Simulation summary

[DFT-r2SCAN] Ni3B in No. 62: total spin moment per formula unit = 0.00 μB